Calculated properties

r²SCAN with HSE06 band edges gives V vacancy in TaVO5 (P21/c) (site 4e at 0.15 0.74 0.56, in the growth that favours it most) an E_form at the VBM (q = +2) of 2.09 eV, an E_form at the VBM (q = 0) of 6.33 eV, an E_form at the VBM (q = -1) of 8.48 eV, an E_form at the VBM (q = -2) of 11.55 eV and an E_form at the VBM (q = -3) of 14.01 eV.
r²SCAN with HSE06 band edges gives an Ag monovacancy in AgScSe2 (P-3m1) (under the most favorable growth conditions for the defect) an E_form at the VBM (q = 0) of 0.37 eV and an E_form at the VBM (q = -1) of 0.38 eV.
r²SCAN with HSE06 band edges gives interstitial Bi in Sr4Bi2O9 (P2_1/c) (μ_i fixed by the host's decomposition phases) (remark: further charges may be stable) an E_form at the VBM (q = +1) of 1.52 eV.
r²SCAN with HSE06 band edges predicts that a substitutional In impurity at the Cd site in Cu2CdSiSe3S (Cm) (under the most favorable growth conditions for the defect) has an E_form at the VBM (q = +1) of -0.31 eV, an E_form at the VBM (q = 0) of 1.15 eV and an E_form at the VBM (q = -1) of 2.70 eV.